rVV10 gives CsScS2 (space group P63/mmc) (-4.5% uniaxial strain along [1-100]) an elastic strain energy of 12.36 meV atom⁻¹ and an axial stress under uniaxial loading (tensile positive) of -3.362 GPa.
r²SCAN shifted to the HSE06 gap gives Li2YNpO6 (space group R-3) a direct optical absorption onset E_onset at 1 μm⁻¹ of 3.16 eV, a calculated offset of the absorption onset above the band gap of 0.01 eV, a direct optical absorption onset E_onset at 10 μm⁻¹ of 4.14 eV, an α_dir(589 nm) of 0.00 per μm and a photovoltaic efficiency limit of a 0.5 μm film from direct optical transitions of 2.6 %.